Simulation summary

Q: What does r²SCAN give for Co2Zn intermetallic (P43212, No. 96)?
A: The magnetic moment is 3.53 μB/formula unit.

Task: estimate the GGA-PBEsol result for yttrium chromium nickel germanide (Y2CrNiGe4) (Amm2, No. 38) (remark: not the ground state).
Answer: magnetic moment 3.23 μB per formula unit

Q: What does r²SCAN+rVV10 give for yttrium indium telluride (YInTe2) (R-3m, No. 166)?
A: The total magnetic moment is 0.00 μB per formula unit.

Task: estimate the GGA-PBEsol result for Ti2Pd5Cu intermetallic (I4/mmm, No. 139) (remark: other calculations of this phase find no net moment).
Answer: total magnetic moment 0.92 μB/formula unit

Task: estimate the r²SCAN result for L12 Pt3In (Pm-3m, No. 221).
Answer: magnetic moment per formula unit 0.00 μB

Task: estimate the r²SCAN result for Nb12GaAl3 intermetallic (Pmmm, No. 47).
Answer: magnetic moment 0.00 μB per formula unit

Q: What does r²SCAN give for Fe3Zn intermetallic (Fm-3m, No. 225)?
A: The net moment is 7.93 μB/formula unit.

Task: estimate the r²SCAN+rVV10 result for sodium cadmium plutonium selenide (Na2CdPuSe4) (P2/m, No. 10).
Answer: net magnetisation 0.00 μB per formula unit

Q: What does r²SCAN+rVV10 give for yttrium copper magnesium sulfide (Y2Cu2MgS5) (Cmcm, No. 63)?
A: The magnetic moment is 0.00 μB/formula unit.

Task: estimate the r²SCAN result for Ta4NiGe (P4/mcc).
Answer: total magnetic moment per formula unit 0.00 μB

Q: What does r²SCAN give for RbGaO2 (Cmce)?
A: The total spin moment is 0.00 μB/formula unit.

Task: estimate the GGA-PBEsol result for FeCo5 (Cmmm).
Answer: magnetic moment per formula unit 10.52 μB

Q: What does GGA-PBE give for LiCuVO4 (Imma) (remark: in its own antiferromagnetic order)?
A: The magnetic moment is 0.00 μB per formula unit.

Task: estimate the r²SCAN result for Sc5Rh4Ag intermetallic (P4/mmm, No. 123).
Answer: net magnetic moment 0.00 μB per formula unit

Q: What does r²SCAN give for FeGaGe2 (I4/mmm)?
A: The magnetic moment per formula unit is 0.00 μB.

Q: What does r²SCAN give for copper beryllium gallium telluride (CuBeGaTe3) (Cm, No. 8)?
A: The net magnetic moment is 0.00 μB/formula unit.

Q: What does HSE03 give for PtFe2Ni (R-3m) (remark: another spin order may be lower)?
A: The total magnetic moment is 7.81 μB/formula unit.

Task: estimate the LDA result for Ni5Cu3 intermetallic (R-3m, No. 166) (remark: doubtful).
Answer: total magnetic moment 1.53 μB per formula unit

Task: estimate the r²SCAN result for barium protactinium telluride (Ba5Pa3Te12) (P-62m, No. 189) (remark: the magnetic order is undecided).
Answer: total magnetic moment 1.0 μB/formula unit

Task: estimate the HSEsol result for chromium aluminum tantalum selenide (Cr2AlTaSe6) (R3, No. 146) (remark: another spin order may be lower).
Answer: total magnetic moment 4.0 μB/formula unit

Q: What does r²SCAN give for lithium molybdenum fluoride (LiMoF4) (Cmmm, No. 65)?
A: The total magnetic moment is 0.00 μB per formula unit.

Task: estimate the r²SCAN result for lithium platinum antimonide (LiPt6Sb) (Fm-3m, No. 225).
Answer: total magnetic moment 0.00 μB per formula unit

Q: What does GGA-PBE give for Co2ReGa (Fm-3m) (remark: another spin order may be lower)?
A: The net magnetic moment is 3.36 μB per formula unit.

Q: What does HSE give for double perovskite Sr2InTaO6?
A: The magnetic moment is 0.00 μB/formula unit.

Task: estimate the r²SCAN result for L12 Ni3Ge (Pm-3m, No. 221).
Answer: total magnetic moment 0.00 μB per formula unit

Q: What does r²SCAN give for strontium aluminum germanide (Sr3Al2Ge2) (Immm, No. 71)?
A: The total spin moment is 0.00 μB per formula unit.

Q: What does r²SCAN+rVV10 give for iridium platinum phosphide (Ir3Pt2P2) (C2/c, No. 15)?
A: The total spin moment per formula unit is 0.00 μB.

Q: What does r²SCAN give for Li2Ti3Bi2Te2 (P-3m1)?
A: The magnetic moment is 0.00 μB/formula unit.

Q: What does r²SCAN+rVV10 give for palladium copper antimonide (Pd4Cu3Sb) (Pmma, No. 51)?
A: The total spin moment is 0.00 μB/formula unit.

Q: What does r²SCAN+rVV10 give for Li2LaGeN2 (P21/m)?
A: The total spin moment per formula unit is 0.00 μB.

Q: What does r²SCAN give for KIn(CO3)2 (R-3, No. 148)?
A: The net moment per formula unit is 0.00 μB.

Q: What does r²SCAN give for MgCoIrS4 (Imma)?
A: The net magnetic moment is 0.00 μB per formula unit.